{"formula": "Ta2WCo9", "sg": "R3m", "xc": "EAM (force field)", "lowest optical phonon at the zone centre (negative if imaginary) [cm⁻¹]": 65.88}
{"formula": "FrTcO4", "sg": "I4_1/amd", "xc": "r2SCAN shifted to the HSE06 gap", "refractive index at long wavelengths": 1.85, "electronic permittivity": 3.42, "refractive index at 589 nm": 1.90, "birefringence at long wavelengths": 0.017, "birefringence at 589 nm": 0.019, "Abbe number": 25}
{"formula": "Y4C7", "sg": "P2_1/c", "case": "H_i center, optimal growth conditions for forming the defect", "xc": "r2SCAN with HSE06 band edges", "formation energy with Fermi level in mid gap [eV]": -0.09}
{"formula": "Sn16SeS31", "sg": "R3m", "xc": "r2SCANh", "magnetic moment [μB per atom]": 0.0}
{"formula": "CoMn2O6", "sg": "Cmce", "xc": "r2SCAN+U+rVV10", "electrons per atom (filled shells, Co 3d)": 6.9, "band centre from the valence band top (filled shells, Co 3d) [eV]": -3.70, "electrons per atom (filled shells, Mn 3d)": 4.8, "band centre from the valence band top (filled shells, Mn 3d) [eV]": -3.88, "electrons per atom (filled shells, O 2p)": 4.8, "band centre from the valence band top (filled shells, O 2p) [eV]": -2.96}
{"formula": "Sc2GaN", "sg": "R-3m", "xc": "DFT-r2SCAN", "plasma frequency [eV]": 4.55, "rms Fermi velocity [×10⁵ m/s]": 5.10, "resistivity times mean free path [×10⁻¹⁶ Ω m²]": 13.1, "lowest plasma frequency [eV]": 3.49, "highest plasma frequency [eV]": 4.99, "resistivity times mean free path along best axis [×10⁻¹⁶ Ω m²]": 11.5}
{"formula": "ZrCo3B2", "sg": "R-3m", "xc": "DFT-r2SCAN", "resistivity times mean free path along worst axis [×10⁻¹⁶ Ω m²]": 31.0}
{"formula": "CsRbV2N4", "sg": "F-43m", "case": "+2% axial strain in the [110] direction", "xc": "DFT-HSE06", "lowest optical phonon at the zone centre (negative if imaginary) [cm⁻¹]": 69.61}
{"formula": "Y2Sc4Si3O2", "sg": "I4/mmm", "xc": "DFT-r2SCAN", "nearest neighbours (Sc–O) [Å]": 2.14, "nearest neighbours (Y–O) [Å]": 2.40, "nearest neighbours (Sc–Si) [Å]": 2.77}
{"formula": "KTP-type KCr(PO4)F", "xc": "r2SCAN+U", "electrons per atom (filled shells, O 2p)": 5.1, "band centre from the valence band top (filled shells, O 2p) [eV]": -3.46, "electrons per atom (filled shells, F 2p)": 5.6, "band centre from the valence band top (filled shells, F 2p) [eV]": -5.19}
{"formula": "Fe2B2O5", "sg": "P-1", "xc": "r2SCAN+U", "free path beyond which half of the heat is carried at 300 K by the Boltzmann equation in r2SCAN+U [nm]": 22.4, "share of the heat-carrying phonons' scattering that is by four-phonon collisions at 300 K by the Boltzmann equation in r2SCAN+U [%]": 11.0}
{"formula": "YScAu", "sg": "P-62m", "xc": "DFT-r2SCAN", "width of hyperbolic range [eV]": 0.00, "mean interband ε2 from 800 to 2500 nm": 35}
{"formula": "ScHf4Al", "sg": "C2/m", "xc": "DFT-r2SCAN", "states at the Fermi level [per eV per atom]": 0.72}
{"formula": "ordered Zr0.5Ti0.5Pd7", "sg": "P4/mmm", "xc": "optB88-vdW", "density of states within about 0.4 eV of the Fermi level [states/eV per atom]": 0.973}
{"formula": "NaAgIrF6", "sg": "P-31c", "xc": "DFT-r2SCAN", "volume [Å³ per atom]": 15}
{"formula": "Zn2Ga2Al3", "sg": "P-1", "xc": "DFT-r2SCAN", "electrons per atom (filled shells, Al 3p)": 2.3, "band centre from the Fermi level (filled shells, Al 3p) [eV]": -4.43}